MnPd2 (Pnma), at 300 kelvin by DFT (r2SCAN) (remark: metallic, and in good metals electrons carry most of the heat; the lattice part leaves out scattering by electrons, so may be too high) => κ_ph ∥ a 4.5 W/mK, b-axis lattice thermal conductivity 4.2 W/mK, κ_L along c 4.0 W/mK
lithium dysprosium tetraphosphate (LiDyP4O12) (C2/c), at 600 kelvin by DFT (r2SCAN) => lattice thermal conductivity (k_L) 1.8 W/mK, isotope-pure lattice thermal conductivity (LTC) 1.8 W/mK, phonon thermal conductivity for a grain size of 100 nm 1.6 W/mK, lattice thermal diffusivity (D_lat) 0.62 mm²/s, isochoric heat capacity Cv 2.86 MJ/(m³ K), anharmonic linewidth/frequency (heat-capacity-weighted, %) 3.8
Ba2CuF6 (Cmce), at 300 kelvin by DFT (r2SCAN) => κ_ph ∥ a 0.74 W/mK, b-axis lattice thermal conductivity 1.1 W/mK, κ_L along c 1.0 W/mK
KPrO2 (R-3m), at 600 K by DFT (r2SCAN) => κ_ph ∥ a 3.5 W/mK, b-axis lattice thermal conductivity 3.5 W/mK, κ_L along c 1.4 W/mK
BaCuCrSe3 (P21/m), at 300 kelvin by DFT (r2SCAN) => lattice thermal conductivity (k_L) 2.2 W/mK, isotope-pure lattice thermal conductivity (LTC) 2.2 W/mK, phonon thermal conductivity for a grain size of 100 nm 1.5 W/mK, lattice thermal diffusivity (D_lat) 1.3 mm²/s, isochoric heat capacity Cv 1.70 MJ/(m³ K), anharmonic linewidth/frequency (heat-capacity-weighted, %) 3.2
Sr2MnAs2 (Ibam), at 600 kelvin by r²SCAN+rVV10 => lattice thermal conductivity (k_L) 1.4 W/mK, isotope-pure lattice thermal conductivity (LTC) 1.4 W/mK, phonon thermal conductivity for a grain size of 100 nm 1.2 W/mK, lattice thermal diffusivity (D_lat) 0.94 mm²/s, isochoric heat capacity Cv 1.52 MJ/(m³ K), anharmonic linewidth/frequency (heat-capacity-weighted, %) 3.4
α-MnMoO4-type chromium vanadate, at 600 kelvin by r²SCAN+U => κ_ph ∥ a 4.6 W/mK, b-axis lattice thermal conductivity 4.1 W/mK, κ_L along c 4.8 W/mK
high-pressure clinoenstatite (magnesium metasilicate), at 300 kelvin by DFT (r2SCAN) => κ_ph ∥ a 10 W/mK, b-axis lattice thermal conductivity 9.4 W/mK, κ_L along c 16 W/mK [observed: MgSiO3 (enstatite, Pbca): thermal conductivity = 4.47 W/(m K) (293 K), thermal conductivity = 4.34 W/(m K) (293 K)]
LaYZn2As2O2 (P4mm), at 600 kelvin by DFT (r2SCAN) => lattice thermal conductivity (k_L) 2.4 W/mK, isotope-pure lattice thermal conductivity (LTC) 2.4 W/mK, phonon thermal conductivity for a grain size of 100 nm 2.0 W/mK, lattice thermal diffusivity (D_lat) 1.1 mm²/s, isochoric heat capacity Cv 2.22 MJ/(m³ K), anharmonic linewidth/frequency (heat-capacity-weighted, %) 4.9
KLaP2S6 (P21/c), at 600 kelvin by DFT (r2SCAN) => κ_ph ∥ a 0.36 W/mK, b-axis lattice thermal conductivity 0.75 W/mK, κ_L along c 0.89 W/mK
Cd4BeTe5 (I-4), at 300 kelvin by r²SCAN+rVV10 => lattice thermal conductivity (k_L) 3.6 W/mK, isotope-pure lattice thermal conductivity (LTC) 3.7 W/mK, phonon thermal conductivity for a grain size of 100 nm 1.5 W/mK, lattice thermal diffusivity (D_lat) 2.9 mm²/s, isochoric heat capacity Cv 1.24 MJ/(m³ K), anharmonic linewidth/frequency (heat-capacity-weighted, %) 1.4
double perovskite Sr2YOsO6, at 300 kelvin by DFT (r2SCAN) => κ_ph ∥ a 3.4 W/mK, b-axis lattice thermal conductivity 3.3 W/mK, κ_L along c 3.5 W/mK
K2YbMgBi2 (P-4m2), at 600 K by r²SCAN+rVV10 => κ_ph ∥ a 0.91 W/mK, b-axis lattice thermal conductivity 0.91 W/mK, κ_L along c 0.47 W/mK
Sc6MoO12 (R-3), at 300 kelvin by DFT (r2SCAN) => lattice thermal conductivity (k_L) 5.1 W/mK, isotope-pure lattice thermal conductivity (LTC) 5.1 W/mK, phonon thermal conductivity for a grain size of 100 nm 3.7 W/mK, lattice thermal diffusivity (D_lat) 1.8 mm²/s, isochoric heat capacity Cv 2.77 MJ/(m³ K), anharmonic linewidth/frequency (heat-capacity-weighted, %) 3.4
Ca2MnTa2O8 (C2/c), at 300 kelvin by r²SCAN+U => κ_ph ∥ a 1.8 W/mK, b-axis lattice thermal conductivity 1.6 W/mK, κ_L along c 2.8 W/mK
copper aluminate (CuAl2O4) (Cm), at 600 kelvin by DFT (r2SCAN) => lattice thermal conductivity (k_L) 2.7 W/mK, isotope-pure lattice thermal conductivity (LTC) 2.7 W/mK, phonon thermal conductivity for a grain size of 100 nm 2.5 W/mK, lattice thermal diffusivity (D_lat) 0.67 mm²/s, isochoric heat capacity Cv 4.00 MJ/(m³ K), anharmonic linewidth/frequency (heat-capacity-weighted, %) 4.2
GdScBr6 (C2), at 300 kelvin by r²SCAN+rVV10 => lattice thermal conductivity (k_L) 0.63 W/mK, isotope-pure lattice thermal conductivity (LTC) 0.63 W/mK, phonon thermal conductivity for a grain size of 100 nm 0.52 W/mK, lattice thermal diffusivity (D_lat) 0.51 mm²/s, isochoric heat capacity Cv 1.22 MJ/(m³ K), anharmonic linewidth/frequency (heat-capacity-weighted, %) 3.2
BiSbTe (Pnma), at 300 K by r²SCAN+rVV10 => lattice thermal conductivity (k_L) 1.2 W/mK, isotope-pure lattice thermal conductivity (LTC) 1.2 W/mK, phonon thermal conductivity for a grain size of 100 nm 0.95 W/mK, lattice thermal diffusivity (D_lat) 0.98 mm²/s, isochoric heat capacity Cv 1.23 MJ/(m³ K), anharmonic linewidth/frequency (heat-capacity-weighted, %) 2.4
scandium(III) selenide (Sc2Se3) (Fddd), at 300 kelvin by DFT (r2SCAN) => κ_ph ∥ a 4.1 W/mK, b-axis lattice thermal conductivity 4.2 W/mK, κ_L along c 3.9 W/mK
Rb3AsSe4 (Pnma), at 300 K by r²SCAN+rVV10 => κ_ph ∥ a 0.36 W/mK, b-axis lattice thermal conductivity 0.42 W/mK, κ_L along c 0.32 W/mK
wurtzite beryllium sulfide, at 300 kelvin by DFT (r2SCAN) => κ_ph ∥ a 120 W/mK, b-axis lattice thermal conductivity 120 W/mK, κ_L along c 120 W/mK
InSi23 (Pm-3n), at 300 K by DFT (r2SCAN) (remark: metallic, and in good metals electrons carry most of the heat; the lattice part leaves out scattering by electrons, so may be too high) => lattice thermal conductivity (k_L) 14 W/mK, isotope-pure lattice thermal conductivity (LTC) 14 W/mK, phonon thermal conductivity for a grain size of 100 nm 6.3 W/mK, lattice thermal diffusivity (D_lat) 9.1 mm²/s, isochoric heat capacity Cv 1.53 MJ/(m³ K), anharmonic linewidth/frequency (heat-capacity-weighted, %) 0.83
lithium vanadium pyrophosphate (LiVP2O7) (P21), at 300 kelvin by r²SCAN+U => lattice thermal conductivity (k_L) 5.4 W/mK, isotope-pure lattice thermal conductivity (LTC) 5.4 W/mK, phonon thermal conductivity for a grain size of 100 nm 3.4 W/mK, lattice thermal diffusivity (D_lat) 2.4 mm²/s, isochoric heat capacity Cv 2.23 MJ/(m³ K), anharmonic linewidth/frequency (heat-capacity-weighted, %) 1.6
DyCrTeO6 (P-31c), at 600 kelvin by r²SCAN+U => κ_ph ∥ a 5.9 W/mK, b-axis lattice thermal conductivity 5.9 W/mK, κ_L along c 4.9 W/mK